DFT results

Ge2SeS (P21/m), Ge 3d core level, reference: germanium, in space group 227
functional: r2SCAN meta-GGA
core-level-to-VBM binding energy difference: 29.88 eV
shift in binding energy: 0.52 eV
initial-state contribution to the core-level shift: 0.09 eV
final-state part of the XPS binding energy shift: 0.44 eV

Ti5Sn3B (P63/mcm)
functional: r2SCAN meta-GGA
number of electrons in occupied 2p states per B atom: 2.5
occupied B 2p band centre relative to E_F: -2.65 eV

CaOsPtSi2 (I-4m2)
functional: DFT (PBEsol)
lowest ω_opt(Γ) (< 0 if imaginary): 123.1 1/cm

La2Pd3Sb (P63/mmc)
functional: r2SCAN meta-GGA
spectral reflectance R(λ) at 450 nm: 52 %
spectral reflectance R(λ) at 550 nm: 52 %
spectral reflectance R(λ) at 633 nm: 56 %
spectral reflectance R(λ) at 650 nm: 56 %

Fe5PtPdNi (Amm2), +1% biaxial strain in the (001) plane
functional: OFR2
electronic density of states near the Fermi level (within about 0.2 eV): 0.746 states/eV per atom
spin polarisation of the electronic states near the Fermi level: -56.11 %
highest spin magnetic moment among all atomic sites: 2.790 μ_B

Sc3RuC4 (C2/m), (001) face, terminated by a half layer of Sc, with Sc, 2 C and Ru beneath
functional: r2SCAN meta-GGA
work function: 2.81 eV

AuAlTe2 (Cc)
functional: r²SCAN+rVV10
energy above the convex hull: 44 meV atom⁻¹
cohesive energy of the solid: 3.45 eV per atom
density: 6.64 g/cc
E_form (SOC): -0.291 eV per atom

SbSO (I4/mmm), +2% uniaxial strain along [110]
functional: r²SCAN+D3(BJ)-ATM+SOC
electronic density of states near the Fermi level (within about 0.2 eV): 0.080 states/eV per atom
E_strained − E_unstrained: 4.212 meV atom⁻¹
uniaxial stress (+ tensile, − compressive): 3.881 GPa

BeCN2 (I-42d)
functional: r2SCAN meta-GGA
slope of ω(P) for the highest-energy phonon: 6.0 cm-1/GPa
Grueneisen coefficient of the highest-lying vibrational mode: 0.25
γ_min for phonon modes with ω ≥ 50 cm-1: -0.8
K: 89 GPa

Y4Ga12Sn (Im-3m)
functional: r2SCAN meta-GGA
DOS at the Fermi level (SOC included): 0.45 per eV per atom

CsErGeSe3 (P21/m)
functional: r²SCAN+rVV10
Ge NQCC (absolute value): 39.9 MHz
highest nuclear quadrupole resonance frequency of germanium: 6.59 MHz

Y2O2(CN2) (P63/mmc)
functional: r2SCAN meta-GGA
modulus of rigidity (G): 27.9 GPa
Young's modulus of elasticity: 78.1 GPa
negative ratio of transverse to axial strain: 0.40
density: 4.26 g/cc
inverse volume compressibility: 129 GPa
Ranganathan–Ostoja-Starzewski anisotropy index: 5.7

Y6AlBi2 (P-62m)
functional: r²SCAN+rVV10
enthalpy of formation: -0.67 eV per atom

Cu2MnHfS4 (I-42m)
functional: HSE06 hybrid DFT
electronic contribution to the dielectric constant: 6.41
index of refraction (n): 2.53
n_max − n_min: 0.054
below-bandgap Fresnel reflectance: 0.188
electronic polarizability volume: 24.8 Å³ per formula unit

TlPrMo2O8 (P4/nnc), (100) face, terminated by 2 O, with 2 O and TlPrMo2 beneath, from the bulk band edges
functional: r2SCAN meta-GGA
remark: 4f levels left out
E_vac − E_CBM: 3.73 eV

In2TeO6 (P321), missing In atom, site 3f at 0.71 0 0.5
functional: HSE06 hybrid DFT
charge-state transition level (2-/3-) referenced to the VBM: 2.19 eV
charge-state transition level (2-/3-) under the CBM: 0.90 eV